Task: estimate the DFT (r2SCAN) result for CsH2BrF8 (C2/m, No. 12).
Answer: conventional cell volume 402.0 Å³, number of atoms in the cell 24 and volume per atom 16.75 Å³

Q: What does DFT (LDA) give for UIrSi3 (I4mm, No. 107)?
A: The unit cell volume is 161.8 Å³ and the number of formula units Z is 2.

Task: estimate the DFT (PBEsol) result for HfZr3O8 (Cmmm, No. 65).
Answer: volume of the unit cell 257.9 Å³, number of formula units Z 2 and volume per atom 10.74 Å³

Task: estimate the r2SCAN+U+rVV10 result for K2CoCl6 (Fm-3m).
Answer: unit-cell volume (Z = 4) 840.6 Å³ and volume per atom 23.35 Å³